{"compound": "monoclinic YAgPb₂S₄", "space_group": "P2/m", "method": "PET-OMat-S (machine-learned potential)", "unit cell volume (Z = 1) [Å³]": 193.9}
{"compound": "hexagonal CaSc₂HfO₆", "space_group": "P-6m2", "method": "r²SCAN", "volume of the unit cell [Å³]": 132.7, "number of atoms in the cell": 10}
{"compound": "tetragonal Nb₅V₂", "space_group": "I4/mmm", "method": "SevenNet-l3i5 (machine-learned potential)", "unit-cell volume (Z = 2) [Å³]": 236.2}
{"compound": "monoclinic AgUBr₆", "space_group": "C2", "method": "r²SCAN+rVV10", "unit cell volume (Z = 2) [Å³]": 502.7}
{"compound": "monoclinic C₃H₃O₃N₂Br", "space_group": "P2₁/m", "method": "r²SCAN+rVV10", "unit cell volume [Å³]": 274.1, "number of atoms in the cell": 24}
{"compound": "tetragonal BaAuZn₂Si", "space_group": "I4mm", "method": "PET-OMat-S (machine-learned potential)", "conventional cell volume [Å³]": 220.6, "number of formula units Z": 2, "volume per atom [Å³]": 22.06}
{"compound": "Heusler Pd₂TiSn", "method": "r²SCAN+rVV10", "unit cell volume [Å³]": 261.4, "number of formula units Z": 4, "volume per atom [Å³]": 16.34}
{"compound": "orthorhombic La₅Ag₂Ga₂", "space_group": "Cmce", "method": "r²SCAN", "unit-cell volume [Å³]": 1068, "number of formula units Z": 4}
{"compound": "tetragonal strontium nickel tungstate (Sr₂NiWO₆)", "space_group": "I4/m", "method": "r²SCAN", "remark": "not the ground state", "volume of the unit cell (Z = 2) [Å³]": 244.2, "volume per atom [Å³]": 12.21}
{"compound": "GaBiS", "space_group": "C2/m", "method": "r²SCAN+D3(BJ)", "cell volume [Å³]": 323.7, "number of atoms in the cell": 12, "volume per atom [Å³]": 26.98}
{"compound": "Li2Ge2AsP", "space_group": "Pm", "method": "B3PW91", "unit cell volume [Å³]": 119.0, "number of formula units Z": 1, "volume per atom [Å³]": 19.83}
{"compound": "rhombohedral Na₂Sb₄O₁₁", "space_group": "R-3c", "method": "HSE", "volume of the conventional unit cell (hexagonal axes) [Å³]": 1194, "number of formula units Z": 6}
{"compound": "cubic Al₄Sb₃N", "space_group": "P-43m", "method": "GGA-PBEsol", "cell volume [Å³]": 185.6, "number of formula units Z": 1}
{"compound": "cubic spinel zinc indate", "method": "r²SCANh", "volume of the conventional unit cell [Å³]": 704.5, "number of atoms in the cell": 56}
{"compound": "cubic AgCu₃Co₄O₁₂", "space_group": "Im-3", "method": "r²SCAN+U", "unit-cell volume [Å³]": 357.2, "number of formula units Z": 2}
{"compound": "NaInSe2", "space_group": "R-3m", "method": "r²SCAN+rVV10", "volume of the conventional unit cell (hexagonal axes, 12 atoms) [Å³]": 283.9}
{"compound": "orthorhombic CsCuHfS₃", "space_group": "Cmcm", "method": "r²SCAN", "conventional cell volume (24 atoms) [Å³]": 571.7}
{"compound": "tetragonal Hf₆ZrTiN₂", "space_group": "P4/mmm", "method": "r²SCAN+D3(BJ)", "unit cell volume [Å³]": 176.8, "number of atoms in the cell": 10}
{"compound": "tetragonal Th₂AlH₄", "space_group": "I4/mcm", "method": "r²SCAN", "volume of the unit cell (28 atoms) [Å³]": 380.0}
{"compound": "monoclinic SbP₅As₆", "space_group": "Cm", "method": "GGA-PBE", "volume of the unit cell (24 atoms) [Å³]": 569.7, "volume per atom [Å³]": 23.74}
{"compound": "tetragonal La₂ZnGa₃Al₄", "space_group": "P-4m2", "method": "GGA-PBEsol", "volume of the conventional unit cell [Å³]": 197.9, "number of atoms in the cell": 10}
{"compound": "monoclinic KO₃Cl", "space_group": "P2₁/m", "method": "SevenNet-l3i5 (machine-learned potential)", "volume of the unit cell (10 atoms) [Å³]": 186.7}
{"compound": "tetragonal CsKH₂Cl₄", "space_group": "I422", "method": "GGA-PBEsol", "volume of the unit cell [Å³]": 427.1, "number of atoms in the cell": 16}
{"compound": "tetragonal Mn₄NiGa₅", "space_group": "P4/mmm", "method": "r²SCAN", "unit cell volume [Å³]": 132.5, "number of formula units Z": 1}
{"compound": "orthorhombic PZO (PbZrO₃)", "space_group": "Amm2", "method": "r²SCAN0", "cell volume (10 atoms) [Å³]": 144.4}
{"compound": "δ-titanium mononitride", "method": "PET-MAD-S 1.6 (machine-learned potential)", "unit cell volume (Z = 4) [Å³]": 76.32}
{"compound": "tetragonal BaAl₂ZrO₆", "space_group": "P4/mmm", "method": "MACE-MPA-0 (machine-learned potential)", "volume of the conventional unit cell [Å³]": 108.7, "number of atoms in the cell": 10}
{"compound": "tetragonal Ta₂Mo₃", "space_group": "I4/mmm", "method": "N12", "unit cell volume (10 atoms) [Å³]": 162.1}
{"compound": "tetragonal CsK₄FeO₄", "space_group": "I-4", "method": "GGA-PBE", "cell volume V [Å³]": 585.0, "number of formula units Z": 2, "volume per atom [Å³]": 29.25}
{"compound": "tetragonal TiMo₄Al₃", "space_group": "I4/mmm", "method": "EAM (force field)", "unit cell volume (16 atoms) [Å³]": 279.7}
{"compound": "V3Al", "space_group": "Pm-3n", "method": "HSE", "volume of the conventional unit cell [Å³]": 108.2, "number of formula units Z": 2}
{"compound": "rhombohedral VTa", "space_group": "R-3m", "method": "GGA-PBEsol", "unit cell volume (hexagonal axes, 6 atoms) [Å³]": 96.25}